DFT (r2SCAN) run on YMn2SnSi (Cmcm, No. 63) (remark: doubtful: the cells may be in different spin or electronic states, so their differences needn't come from the stated change) finished: mean distance from Si to its 5 nearest neighbours = 2.498 Å